Formula, Symmetry, Functional, Result
KNaH2S2, Pm, DFT-r2SCAN, unit cell volume 122.8 Å³; number of atoms in the cell 6; volume per atom 20.46 Å³
Ir₅Al intermetallic, No. 123, DFT (LDA), unit cell volume 85.89 Å³; number of formula units Z 1
CaRe4B4, P42/n, DFT-r2SCAN, unit cell volume (18 atoms) 230.0 Å³
SiAs2O7, P63/m, DFT-r2SCAN, unit cell volume (20 atoms) 257.6 Å³; volume per atom 12.88 Å³
sodium gold fluoride NaAuF₄, No. 123, SevenNet-0 (machine-learned potential), unit cell volume 122.1 Å³; number of formula units Z 1
H₄I₃NSn, No. 146, r2SCAN+rVV10, "unit cell volume (hexagonal axes, 27 atoms) 720.8 Å³"
nickel cobalt oxide NiCo₃O₇, No. 2, DFT-r2SCAN, unit cell volume 190.3 Å³; number of formula units Z 2
LaPd2Ga, Cmcm, DFT-PBE, unit cell volume 323.4 Å³; number of atoms in the cell 16
Heusler alloy GeRu₂Ti, -, SCAN, unit cell volume 217.8 Å³; number of atoms in the cell 16
barium nickel sulfide Ba₂Ni₃S₅, No. 65, DFT-r2SCAN, unit cell volume 470.2 Å³; number of formula units Z 2; volume per atom 23.51 Å³
Pd2NiSi4, R-3m, SevenNet-l3i5 (machine-learned potential), unit cell volume (hexagonal axes) 312.1 Å³; number of atoms in the cell 21
RuPtCu2Al2, Fmm2, PET-OMat-S (machine-learned potential), unit cell volume 346.0 Å³; number of formula units Z 4
InGaPAs, P3m1, PBEsol+D3, unit cell volume (4 atoms) 95.04 Å³; volume per atom 23.76 Å³
Ca₈GeP₂Sn, No. 139, DFT-r2SCAN, unit cell volume 711.3 Å³; number of formula units Z 2
BClNa₄O₃, No. 160, DFT-PBE, "unit cell volume (hexagonal axes, Z = 3) 511.9 Å³; volume per atom 18.96 Å³"
GeSe₂, No. 164, rev-vdW-DF2, unit cell volume (Z = 1) 68.88 Å³